Computed values

- SbS2 (C2/m, no. 12): HSE06 hybrid DFT ion-clamped dielectric constant 11.0, refraction index 3.32, double refraction 0.827, R (below Eg) 0.288, electronic polarisability 12.8 Å³ per formula unit
- La2InBi4 intermetallic (P-4m2, no. 115): r²SCAN+rVV10 modulus of rigidity 25.9 GPa, Young's modulus 66.3 GPa, Poisson's coefficient ν 0.28, volumetric mass density 8.91 g/cc, bulk modulus B 48.4 GPa, AU 0.79